DFT results

## FeCo2Ni in P3m1
DFT-PBEsol results
remark: another spin order may be lower
M_tot: 6.17 μB per formula unit

## tetragonal WO3 in P4/ncc, no. 130
r²SCAN+rVV10 results
magnetic moment per formula unit: 0.00 μB

## GaSiO2(BO3) in P21/c
DFT-r2SCAN results
magnetic moment per formula unit: 0.00 μB

## Zn3Be2O5 in P3
DFT-r2SCAN results
magnetic moment: 0.00 μB per formula unit

## CuAu2F12 in C2/c
DFT-r2SCAN results
magnetic moment: 1.00 μB/formula unit

## K2Cu4NiCoS5 in I-4m2, no. 119
DFT-r2SCAN results
M_tot: 0.00 μB per formula unit

## Cs2MgSnH6 in Fm-3m, no. 225
DFT-HSE06 results
magnetic moment: 0.00 μB per formula unit

## ZnAl7 in Fm-3m, no. 225
DFT-r2SCAN results
total magnetic moment: 0.00 μB per formula unit

## PbTi2O6 in P-31m, no. 162
r²SCAN+rVV10 results
total magnetic moment: 0.00 μB/formula unit

## VRu5ZrN7 in R3m, no. 160
DFT-PBEsol results
remark: another spin order may be lower
total spin moment: 0.58 μB per formula unit

## Ni2CoSe4 in Cm, no. 8
DFT-r2SCAN results
net magnetic moment: 0.18 μB/formula unit

## MgFe2O4 in C2/m
r²SCAN+U results
total magnetic moment per formula unit: 0.00 μB

## ZnVO3 in R-3, no. 148
DFT-HSE06 results
remark: another spin order may be lower
magnetic moment: 1.0 μB per formula unit

## Y2ScMg6 in P6/mmm, no. 191
DFT-r2SCAN results
magnetic moment: 0.2 μB per formula unit

## szomolnokite (FeSO4·H2O) in C2/c, no. 15
vdW-DF2 results
remark: in its own antiferromagnetic order
total spin moment per formula unit: 0.00 μB

## La2CI2 in R-3m, no. 166
r²SCAN+rVV10 results
total magnetic moment: 0.00 μB/formula unit

## RbLiS in P213, no. 198
DFT-r2SCAN results
net moment per formula unit: 0.00 μB

## BaPt3Zn2 in Cmcm
optB86b-vdW results
total spin moment: 0.00 μB/formula unit

## Ag3VO4 in Pnma, no. 62
DFT-r2SCAN results
total spin moment: 0.00 μB/formula unit

## TiV2O4 in P-1, no. 2
r²SCAN+U results
total spin moment per formula unit: 0.00 μB

## CaMgCd2S4 in Pc, no. 7
r²SCAN+rVV10 results
total spin moment: 0.00 μB/formula unit

## Cr2SbBr2I in Pmm2, no. 25
DFT (LDA) results
remark: another spin order may be lower
total spin moment: 6.60 μB per formula unit

## LaFe5P3 in Cmcm, no. 63
DFT-r2SCAN results
magnetic moment: 12.46 μB per formula unit

## CsAgO in I4/mmm
DFT-r2SCAN results
magnetic moment: 0.00 μB/formula unit